Calculated properties

| Crystal | Space group | Method | Result |
|---|---|---|---|
| YIn4N5 | I-4m2 | r2SCAN-L | unit-cell volume (Z = 2) 325.5 Å³ |
| La₃Zn₉Al₂ | #71 | r2SCAN | unit-cell volume 546.3 Å³; number of atoms in the cell 28 |
| ZrRu₂Ge | #123 | LDA | unit-cell volume 58.73 Å³; number of formula units Z 1; volume per atom 14.68 Å³ |
| Mg₃Cd₄HgSe₈ | #6 | revPBE+D3 | unit-cell volume (16 atoms) 436.9 Å³; volume per atom 27.31 Å³ |